monoclinic Mg2ZrSnN4 [P2/m, No. 10] by PBEsol -> cell volume V (8 atoms) 90.03 Å³
ReMoO6 [P4212] by CHGNet 0.3.0 (machine-learned potential) (remark: doubtful) -> cell volume V 222.4 Å³, number of atoms in the cell 16
alpha-quartz GeO2 [P3121, No. 152] by PET-OMATPES (a learned potential that was trained on r2SCAN), at its own relaxed structure and not DFT's -> cell volume V 121.9 Å³, number of formula units Z 3, volume per atom 13.54 Å³
orthorhombic TaNb3P4 [Pmmm, No. 47] by MACE-MPA-0 (machine-learned potential) -> cell volume V 121.0 Å³, number of formula units Z 1